Computed values

Compound & Space group & Method & Result \\
\hline
LaEuPd6Au4 & Immm & MACE-MPA-0 (machine-learned potential) & isotropic shear modulus μ (Hill approximation) 43.42 GPa; Hill-averaged Young's modulus 115.1 GPa; Poisson's ratio (Hill) 0.326; vL (polycrystal) 3.754 km s⁻¹; polycrystalline transverse sound velocity 1.909 km s⁻¹; elastic Debye temperature θD 234.9 K \\
rhombohedral gallium(III) fluoride & - & GGA-PBEsol & isotropic shear modulus μ (Hill approximation) 45.17 GPa; Hill-averaged Young's modulus 97.06 GPa; single-crystal elastic constant C11 84.02 GPa; single-crystal elastic constant C12 -19.40 GPa; single-crystal elastic constant C13 33.69 GPa; single-crystal elastic constant C33 129.5 GPa \\